Computed values

HSE06, with r2SCAN's spin-orbit correction run on InSbSe [Pm] finished: calculated bandgap of the photodiode absorber = 1.31 eV